{"compound": "Fe5Ir", "space_group": "Cmmm", "method": "PBEsol", "volume of the conventional unit cell [Å³]": 141.2, "number of atoms in the cell": 12, "volume per atom [Å³]": 11.77}
{"compound": "K2S", "space_group": "Fm-3m", "method": "optB88-vdW", "unit cell volume [Å³]": 397.9, "number of atoms in the cell": 12}
{"compound": "Cu₄Si₄As₄SeS₃", "space_group": "R3m", "method": "HSE06", "volume of the unit cell (hexagonal axes) [Å³]": 943.2, "number of formula units Z": 3}
{"compound": "ZrCdIn₂ intermetallic", "space_group": "P4/mmm", "method": "TM", "unit cell volume (Z = 1) [Å³]": 84.19, "volume per atom [Å³]": 21.05}
{"compound": "Rb₃NbO₈ (rubidium niobium oxide)", "space_group": "I-42m", "method": "PBE", "volume of the unit cell [Å³]": 426.2, "number of formula units Z": 2}
{"compound": "InTi₄C₂S", "space_group": "P-6m2", "method": "r2SCAN+rVV10", "unit-cell volume (8 atoms) [Å³]": 109.1}
{"compound": "TaVO4", "space_group": "Cmmm", "method": "PBE", "unit cell volume [Å³]": 135.4, "number of formula units Z": 2, "volume per atom [Å³]": 11.29}
{"compound": "PtTe3", "space_group": "R-3m", "method": "r2SCAN+rVV10", "cell volume V (hexagonal axes) [Å³]": 308.8, "number of formula units Z": 3}
{"compound": "Ga2TeS", "space_group": "R3m", "method": "PET-OMat-S+D3(BJ) (machine-learned potential)", "conventional cell volume (hexagonal axes, 12 atoms) [Å³]": 308.7}
{"compound": "CrV₇C₄O₄", "space_group": "Cm", "method": "PBEsol", "cell volume (Z = 2) [Å³]": 286.4}
{"compound": "SiSn", "space_group": "Pm-3m", "method": "PBEsol", "conventional cell volume [Å³]": 41.15, "number of formula units Z": 1, "volume per atom [Å³]": 20.57}
{"compound": "Co₃C (tricobalt carbide)", "space_group": "Pnma", "method": "r2SCAN", "unit cell volume (16 atoms) [Å³]": 144.3}